First-principles data

With DFT (r2SCAN), we obtain for Co<sub>2</sub>Ni<sub>2</sub>H (space group P-3m1, trigonal) a cell volume V (5 atoms) of 44.60 Å³ and a volume per atom of 8.920 Å³. With hybrid DFT (HSE06), we obtain for NbW<sub>2</sub>AlN<sub>4</sub> (space group P3m1, trigonal) a cell volume of 92.82 Å³ and a number of formula units Z of 1. With DFT (r2SCAN), we obtain for Ba<sub>2</sub>B<sub>2</sub>O<sub>5</sub> (barium pyroborate) (space group P2<sub>1</sub>, monoclinic) a cell volume V of 285.8 Å³, a number of formula units Z of 2 and a volume per atom of 15.88 Å³. Calculations on Sr<sub>2</sub>SCl<sub>2</sub> (space group P-3m1, trigonal) with HSE06+D3 yield a cell volume V of 137.2 Å³ and a number of atoms in the cell of 5.